According to r²SCAN with HSE06 band edges, an Y interstitial in Y4Zr3O12 (P-1) (in the growth environment that most promotes this defect) (remark: further charges may be stable) has a formation energy at the VBM for charge state +3 of -7.95 eV and a formation energy at the VBM for charge state +2 of -3.74 eV.
At the r²SCAN level, alpha-WSi2 shows an orientation-averaged linear CTE (1000 K) of 7.4 ×10⁻⁶ K⁻¹ and an orientation-averaged linear CTE (1300 K) of 7.5 ×10⁻⁶ K⁻¹.
According to RPA@r²SCAN, Ru3PtGa4 (R-3m) has a formation energy per atom of -0.5 eV atom⁻¹.
According to r²SCAN, Mg3ZnO4 (Cm) (remark: signs depend on the cell's orientation) has a d11 of -12.1 pC/N, a d12 of 8.2 pC/N, a d13 of 0.2 pC/N, a d15 of -26.1 pC/N, a d24 of 3.7 pC/N and a d26 of 6.6 pC/N.
At the r²SCAN+U+rVV10 level, saltonseaite (K3NaMnCl6) (R-3c) shows a principal component of the electric field gradient at the potassium site of -0.71 ×10²¹ V/m², a η of the EFG at K of 0.96, a magnitude of the K quadrupole coupling constant of 1.03 MHz, a highest pure quadrupole resonance frequency of potassium of 0.591 MHz, a principal component of the electric field gradient at the sodium site of -0.53 ×10²¹ V/m² and a η of the EFG at Na of 0.00.
At the r²SCAN+rVV10 level, PbAt2 (R-3m) shows an E above hull of 0.0 meV per atom, a mass density of 7.76 g/cm^3 and a formation enthalpy with spin-orbit coupling of -0.422 eV atom⁻¹.
At the r²SCAN level, SrCa2Mg2 (P21/m) shows a volume dependence of the magnetic moment, ∂ln m/∂ln V of 0.09 and a bulk modulus B of 21.4 GPa.
According to r²SCAN with HSE06 band edges, a F interstitial in CaSnF6 (Fm-3m) has a donor level (+/0) above E_v of 0.94 eV, a donor ionization energy (+/0) of 7.15 eV, an acceptor ionization energy (0/−) of 2.96 eV and an acceptor level (0/−) below E_c of 5.13 eV.